MgS₃Zn₂ (space group Cmc2₁) was studied in DFT (r2SCAN), where its square of the largest thickness-shear coupling factor k equals 2.2 %, its max. e31,f (clamped film) equals 0.32 C m⁻² and its highest piezoelectric harvester figure of merit equals 1.4 GPa.
MgRhF6 (space group P312) was studied in r²SCAN and HSE06, where its square of the largest thickness-shear coupling factor k equals 4.4 %, its max. e31,f (clamped film) equals 0.51 C m⁻² and its highest piezoelectric harvester figure of merit equals 5.5 GPa.
Within r²SCAN+U and HSE06, O₃₂VZr₁₅ (space group P1) is found to have a square of the largest thickness-shear coupling factor k of 0.5 %, a max. e31,f (clamped film) of 0.33 C m⁻² and a highest piezoelectric harvester figure of merit of 0.58 GPa.
Within r²SCAN+U and HSE06, FeInO₆Zn₃ (space group R3m) is found to have a square of the largest thickness-shear coupling factor k of 0.8 %, a max. e31,f (clamped film) of 0.27 C m⁻² and a highest piezoelectric harvester figure of merit of 0.71 GPa.
Within DFT (r2SCAN), BaN₄O₄Si₄Sr (space group P1) is found to have a square of the largest thickness-shear coupling factor k of 2.3 %, a max. e31,f (clamped film) of 0.43 C m⁻² and a highest piezoelectric harvester figure of merit of 1.9 GPa.
Within r²SCAN and HSE06, Al₃B₄EuO₁₂ (space group C2) is found to have a square of the largest thickness-shear coupling factor k of 18.5 %, a max. e31,f (clamped film) of 2.35 C m⁻² and a highest piezoelectric harvester figure of merit of 48.5 GPa.
ErCrO4 (space group I4122) was studied in r²SCAN+U and HSE06, where its square of the largest thickness-shear coupling factor k equals 0.1 %, its max. e31,f (clamped film) equals 0.15 C m⁻² and its highest piezoelectric harvester figure of merit equals 0.24 GPa.